We ran HSE on Mn1 O12 V4 (C2) and found that its Λ$_{50}$ at 300 K (phonon BTE, HSE06) is 10.6 nm and its fractional four-phonon scattering rate Γ$_4$/Γ$_{tot}$ of heat-carrying phonons at 300 K from the HSE06 Boltzmann transport equation (BTE) is 29.5 %.